First-principles data

Within r2SCAN+rVV10, Pr2Pt8B [No. 187] is found to have a unit cell volume of 190.7 Å³, a number of atoms in the cell of 11 and a volume per atom of 17.34 Å³.